Computed values

tetragonal GeMn₂O₄ (I4̄2d) was studied in r2SCAN+U, where its total spin moment per formula unit equals 0.00 μB.

Within DFT-r2SCAN, trigonal Cu₅Mn₄Ni (P3m1) (remark: not the ground state; doubtful) is found to have a total magnetic moment of 15.88 μB/formula unit.

Within DFT-r2SCAN, monoclinic Cu₂SSe₂Sn (Cc) is found to have a total magnetic moment per formula unit of 0.00 μB.

monoclinic CsSbTe₄ (C2/c) was studied in r2SCAN+rVV10, where its magnetic moment per formula unit equals 0.00 μB.

Within mBJ, rhombohedral Mn₂O₆SnTi (R3) is found to have a total spin moment of 0.00 μB/formula unit.

Pb8Ti8O23 (Pm) was studied in r2SCAN+U, where its total magnetic moment equals 0.00 μB per formula unit.

CrSn4 (Im-3m) was studied in PBEsol+SOC (remark: another spin order may be lower), where its magnetic moment equals 2.79 μB per formula unit.

tetragonal Ag₈Li₂Mg₅Pb₅S₂₀ (I4̄) was studied in DFT-r2SCAN, where its magnetic moment equals 0.00 μB per formula unit.